Calculated properties

Q: What does r²SCAN give for Pr2BiO2 [I4/mmm]?
A: The cell volume per atom is 23.1 A^3/atom.

Task: estimate the PBEsol+DMFT result for Au10CoNi [I4/mmm] (remark: not the ground state).
Answer: largest lasting magnetic moment of any d shell in the paramagnetic regime 1.793 Bohr magnetons and largest instantaneous d-electron local moment 1.927 Bohr magnetons

Task: estimate the r²SCAN result for Zr4CuGa3 [Pmm2].
Answer: real part ε_1 of the complex permittivity for 633 nm light -0.42 and absorptive part ε_2 of the complex permittivity for 633 nm light 11

Q: What does GGA-PBEsol give for ZnHg2SSe2 [Cmc2_1]?
A: The lowest q = 0 optical phonon frequency ν_opt (minus sign if imaginary) is 24.99 cm-1.